DFT results

Calculations on intermetallic LaY3 (P-6m2) with vdW-DF2 yield a unit cell volume (4 atoms) of 142.5 Å³.

With WC, we obtain for Rb2NaInF6 (rubidium sodium indium fluoride) (Fm-3m) a unit cell volume (40 atoms) of 661.1 Å³ and a volume per atom of 16.53 Å³.

With PET-OMat-S (machine-learned potential), we obtain for intermetallic Ti2NiPd (P4mm) a unit cell volume (Z = 1) of 59.17 Å³.

Calculations on Zn2In2O5 (P63/mmc) with SevenNet-0 (machine-learned potential) yield a unit cell volume (Z = 2) of 242.6 Å³.

With SevenNet-l3i5 (machine-learned potential), we obtain for Zn4Se2TeS (I-42m) a unit cell volume of 385.1 Å³, a number of formula units Z of 2 and a volume per atom of 24.07 Å³.

Calculations on intermetallic CuTa3Nb2Ru6 (P4mm) with HSE06 yield a unit cell volume (12 atoms) of 183.3 Å³.

Calculations on TaTi3C4 (Pm-3m) with PET-OMAD-S (machine-learned potential) yield a unit cell volume (8 atoms) of 81.29 Å³.

With HSE06, we obtain for In3AlSbP3 (Pmm2) a unit cell volume of 211.3 Å³ and a number of formula units Z of 1.